Simulation summary

* orthorhombic TaRuAgCu (space group Pmmm, No. 47): MACE-MPA-0 (machine-learned potential) unit cell volume 60.20 Å³, number of formula units Z 1, volume per atom 15.05 Å³
* monoclinic HfGeSi4N8 (space group Pm, No. 6): GGA-PBE conventional cell volume (Z = 1) 167.7 Å³, volume per atom 11.98 Å³
* InAl3PAs3 (space group P3m1): GGA-PBEsol unit cell volume 187.4 Å³, number of formula units Z 1
* tetradymite Bi2Te2S: BEEF-vdW cell volume V (hexagonal axes, 15 atoms) 512.5 Å³
* LiBaPb2 (space group P21/m): r²SCAN unit-cell volume 256.9 Å³, number of formula units Z 2
* hexagonal CeNiAs (space group P63/mmc, No. 194): GGA-PBEsol unit cell volume 111.1 Å³, number of atoms in the cell 6
* monoclinic Al3PSe3 (space group Pm, No. 6): r²SCAN unit cell volume (Z = 1) 164.8 Å³, volume per atom 23.54 Å³
* Ti2Al2CN (space group Imm2): MACE-MPA-0 (machine-learned potential) cell volume V (Z = 2) 143.5 Å³
* rhombohedral Mg2Rh3As (space group R-3m, No. 166): r²SCAN unit cell volume (hexagonal axes, Z = 3) 283.9 Å³, volume per atom 15.77 Å³
* cubic Y6InBiCO (space group F-43m, No. 216): GGA-PBEsol unit-cell volume 880.8 Å³, number of formula units Z 4, volume per atom 22.02 Å³
* cubic Mn (manganese metal) (space group Im-3m, No. 229): r²SCAN unit-cell volume 21.00 Å³, number of atoms in the cell 2
* OsSe2 (space group Pa-3): PET-OMAD-S (machine-learned potential) volume of the conventional unit cell 209.0 Å³, number of atoms in the cell 12
* orthorhombic ZrNbN2 (space group Imma, No. 74): WC unit-cell volume (32 atoms) 360.0 Å³
* trigonal CaMg2As2O8 (space group P-3, No. 147): HSE06 cell volume V 191.0 Å³, number of formula units Z 1, volume per atom 14.69 Å³
* C16H11N3 (space group P-1): r2SCAN+rVV10 volume of the conventional unit cell (Z = 2) 566.4 Å³
* rhombohedral Sb2SeTe2 (space group R3m, No. 160): MACE-MPA-0+D3(BJ) (machine-learned potential) cell volume V (hexagonal axes, Z = 3) 442.5 Å³, volume per atom 29.50 Å³
* cubic Cd3ZnSe4 (space group P-43m, No. 215): HSE06 unit-cell volume 219.5 Å³, number of atoms in the cell 8
* Hf3GeO8 (space group Pmm2): GGA-PBE volume of the conventional unit cell 134.0 Å³, number of atoms in the cell 12
* PbSnSSe (space group R3m): r²SCAN cell volume (hexagonal axes, 24 atoms) 651.1 Å³
* monoclinic Ba2CuTeO6 (space group C2/m, No. 12): r²SCAN unit cell volume (Z = 4) 567.2 Å³, volume per atom 14.18 Å³
* MgHN (space group Ama2): r²SCAN volume of the conventional unit cell (12 atoms) 114.6 Å³
* β-Mg3As2 (space group P-3m1): GGA-PBEsol volume of the unit cell (5 atoms) 105.1 Å³
* tetragonal Ta2CrRu (space group P4/mmm, No. 123): SevenNet-0 (machine-learned potential) volume of the unit cell 61.83 Å³, number of formula units Z 1, volume per atom 15.46 Å³
* Cu3AgCd2Si2S4Te4 (space group C2): PET-OMAD-S+D3(BJ) (machine-learned potential) unit cell volume 722.5 Å³, number of formula units Z 2, volume per atom 22.58 Å³
* tetragonal Ti3Zn2Ga (space group P4/mmm, No. 123): PET-OMat-S (machine-learned potential) cell volume V (Z = 1) 93.70 Å³, volume per atom 15.62 Å³
* hexagonal TiAg5 (space group P-62m, No. 189): r²SCAN conventional cell volume 102.1 Å³, number of formula units Z 1, volume per atom 17.02 Å³
* TiMoAl2Si2 (space group P4/mmm): r²SCAN unit cell volume (Z = 1) 88.44 Å³
* tetragonal Gd3ZrO (space group P-4m2, No. 115): HSE06 conventional cell volume 119.5 Å³, number of atoms in the cell 5
* rhombohedral ReB3 (rhenium triboride) (space group R-3m, No. 166): SG4 unit cell volume (hexagonal axes) 215.7 Å³, number of atoms in the cell 24, volume per atom 8.989 Å³
* orthorhombic CsRbAu (space group Cmcm, No. 63): r²SCAN unit cell volume 651.5 Å³, number of atoms in the cell 12, volume per atom 54.29 Å³
* tetragonal Zr3TiO8 (space group P-4m2, No. 115): SevenNet-0+D3(BJ) (machine-learned potential) cell volume 132.3 Å³, number of atoms in the cell 12, volume per atom 11.02 Å³
* monoclinic Ru2IrRhCo (space group C2/c, No. 15): PET-OMat-S (machine-learned potential) cell volume (20 atoms) 267.9 Å³